Formula & Method & Conduction-band offset (top layer minus the bottom layer) [eV] \\
\hline
ScOBr/GaSe bilayer & r²SCAN+rVV10 with HSE06 band edges & 0.0855 \\